{"compound": "hexagonal Sc3CoRu2Ga3", "space_group": "#189", "method": "r²SCAN", "CIELAB lightness L*": 78, "color coordinate a*": -1, "b*": 1, "C* value in CIELAB color space": 2}
{"compound": "monoclinic In5S7", "space_group": "#12", "method": "r²SCAN", "CIELAB lightness L*": 60, "color coordinate a*": -3, "b*": 4, "C* value in CIELAB color space": 5}
{"compound": "orthorhombic La2Cu2Al", "space_group": "#71", "method": "r²SCAN", "CIELAB lightness L*": 83, "color coordinate a*": -3, "b*": 6, "C* value in CIELAB color space": 7}
{"compound": "orthorhombic Ca2Pd2Au", "space_group": "#71", "method": "r²SCAN", "CIELAB lightness L*": 75, "color coordinate a*": 2, "b*": 5, "C* value in CIELAB color space": 5}
{"compound": "La2NiCu3Si4", "space_group": "P-4m2", "method": "r²SCAN", "CIELAB lightness L*": 73, "color coordinate a*": 2, "b*": 1, "C* value in CIELAB color space": 2}
{"compound": "rhombohedral EuPtH6", "space_group": "#166", "method": "r²SCAN", "CIELAB lightness L*": 46, "color coordinate a*": -3, "b*": -3, "C* value in CIELAB color space": 4}
{"compound": "hexagonal LaNiP", "space_group": "#194", "method": "r²SCAN", "CIELAB lightness L*": 71, "color coordinate a*": -2, "b*": 2, "C* value in CIELAB color space": 2}
{"compound": "Ca3Pd8Au", "space_group": "R3m", "method": "r²SCAN", "CIELAB lightness L*": 79, "color coordinate a*": 2, "b*": 5, "C* value in CIELAB color space": 5}
{"compound": "trigonal Ta2CSeS", "space_group": "#156", "method": "r2SCAN+rVV10", "CIELAB lightness L*": 64, "color coordinate a*": 5, "b*": 0.00, "C* value in CIELAB color space": 5}
{"compound": "trigonal BaYPd2P2", "space_group": "#164", "method": "r²SCAN", "CIELAB lightness L*": 74, "color coordinate a*": -7, "b*": 19, "C* value in CIELAB color space": 20}
{"compound": "orthorhombic Y2NiIrZn", "space_group": "#44", "method": "r²SCAN", "CIELAB lightness L*": 75, "color coordinate a*": 0.00, "b*": -1, "C* value in CIELAB color space": 1}
{"compound": "rhombohedral Mg2Ir3P", "space_group": "#166", "method": "r²SCAN", "CIELAB lightness L*": 80, "color coordinate a*": 3, "b*": -2, "C* value in CIELAB color space": 3}
{"compound": "MnCuAuGa", "space_group": "F-43m", "method": "r²SCAN", "CIELAB lightness L*": 74, "color coordinate a*": 8, "b*": 3, "C* value in CIELAB color space": 9}
{"compound": "V5B2As", "space_group": "I4/mcm", "method": "r²SCAN", "CIELAB lightness L*": 78, "color coordinate a*": 2, "b*": 2, "C* value in CIELAB color space": 3}
{"compound": "tetragonal La2ScCu3Ge4", "space_group": "#115", "method": "r²SCAN", "CIELAB lightness L*": 77, "color coordinate a*": -3, "b*": 0.00, "C* value in CIELAB color space": 3}
{"compound": "orthorhombic BaCu4As2", "space_group": "#65", "method": "r²SCAN", "CIELAB lightness L*": 69, "color coordinate a*": -4, "b*": 2, "C* value in CIELAB color space": 4}